Simulation summary

| compound | space group | theory | remark | result |
|---|---|---|---|---|
| Fe2Ga2S5 | P63/mmc | r2SCAN+rVV10 | - | volume of the unit cell 338.9 Å³; number of formula units Z 2 |
| Co2Ge | P-62m | HSE06 | doubtful: the cell isn't fully relaxed | volume of the unit cell 117.0 Å³; number of atoms in the cell 9 |
| cubic Zr3MgCN3 | Pm-3m | r2SCAN | - | volume of the unit cell 95.76 Å³; number of formula units Z 1 |
| tetragonal WV2O6 | P4_2/mnm | r2SCAN | - | volume of the unit cell (18 atoms) 189.4 Å³; volume per atom 10.52 Å³ |
| orthorhombic Al4InSb5 | Imm2 | r2SCAN+rVV10 | - | volume of the unit cell 604.0 Å³; number of formula units Z 2 |
| monoclinic ZnRu2Ba2Sb4 | P2/m | r2SCAN | - | volume of the unit cell 485.3 Å³; number of atoms in the cell 18 |
| tetragonal MgNaAs | P4/nmm | r2SCAN+rVV10 | - | volume of the unit cell 135.8 Å³; number of atoms in the cell 6 |
| monoclinic Ga2AgSr2 | C2/m | r2SCAN | - | volume of the unit cell (20 atoms) 549.2 Å³ |
| cubic Zr3Si | Pm-3m | mBEEF | - | volume of the unit cell 78.86 Å³; number of atoms in the cell 4 |
| 3R-molybdenum(IV) sulfide | - | LDA | - | volume of the unit cell (hexagonal axes) 151.2 Å³; number of atoms in the cell 9 |
| orthorhombic Ag3CrTe4 | Imm2 | r2SCAN | - | volume of the unit cell 942.6 Å³; number of formula units Z 4; volume per atom 29.45 Å³ |
| tetragonal triiron aluminide (Fe3Al) | I4/mmm | PBEsol | - | volume of the unit cell 181.4 Å³; number of atoms in the cell 16 |
| trigonal Al2In4As3Sb3 | P3m1 | AM05 | - | volume of the unit cell 357.8 Å³; number of atoms in the cell 12; volume per atom 29.82 Å³ |
| hexagonal BeNaAs | P6_3/mmc | vdW-DF3-opt1 | - | volume of the unit cell (6 atoms) 111.0 Å³ |
| monoclinic Ag6Mn6Er | C2/m | PBE | - | volume of the unit cell (Z = 2) 436.0 Å³; volume per atom 16.77 Å³ |
| hexagonal pentacopper silicide (Cu5Si) | P-62m | PET-OMAD-S (machine-learned potential) | - | volume of the unit cell 68.60 Å³; number of formula units Z 1; volume per atom 11.43 Å³ |
| trigonal Ga2Ni3Ti | P-3m1 | r2SCAN | - | volume of the unit cell (12 atoms) 147.2 Å³; volume per atom 12.27 Å³ |
| rutile-type iridium dioxide | - | vdW-DF-cx | - | volume of the unit cell (6 atoms) 63.58 Å³ |
| Cs4Sn3I2Br10 | C2/m | r2SCAN | - | volume of the unit cell (Z = 2) 1539 Å³ |
| orthorhombic titanium(III) oxybromide (TiOBr) | Pmmn | r2SCAN+rVV10 | - | volume of the unit cell 111.6 Å³; number of atoms in the cell 6 |
| cubic titanium (Ti) | Im-3m | PET-OMat-S (machine-learned potential) | - | volume of the unit cell (2 atoms) 34.48 Å³ |
| hexagonal SnMg15 | P-6m2 | r2SCAN | - | volume of the unit cell 361.0 Å³; number of formula units Z 1 |
| mückeite (NiCuBiS3) | - | r2SCAN | - | volume of the unit cell (Z = 4) 458.4 Å³; volume per atom 19.10 Å³ |
| orthorhombic VTi2CN2 | Imm2 | PBEsol | - | volume of the unit cell 110.0 Å³; number of atoms in the cell 12 |
| monoclinic C3H2AgN3O2 | P2_1/c | r2SCAN+rVV10 | - | volume of the unit cell 484.4 Å³; number of formula units Z 4 |
| tetragonal NbBiBa2O6 | I4/m | PBEsol | - | volume of the unit cell (20 atoms) 309.3 Å³; volume per atom 15.47 Å³ |
| tetragonal InCuSn2 | P4/mmm | r2SCAN | - | volume of the unit cell 90.67 Å³; number of formula units Z 1; volume per atom 22.67 Å³ |
| triclinic ReTi2Al3La3Sr3O18 | P-1 | HSE06 | - | volume of the unit cell 686.4 Å³; number of atoms in the cell 60 |
| monoclinic RhPoAt | C2/m | r2SCAN+D3(BJ) | - | volume of the unit cell (Z = 4) 356.9 Å³ |
| rock salt mercuric sulfide | - | PBEsol | - | volume of the unit cell (Z = 4) 162.6 Å³ |
| monoclinic UTeBr3 | P2/c | r2SCAN+rVV10 | - | volume of the unit cell (20 atoms) 706.4 Å³; volume per atom 35.32 Å³ |
| tetragonal Sn4NiPd | P4/mmm | mBEEF | - | volume of the unit cell 126.8 Å³; number of atoms in the cell 6 |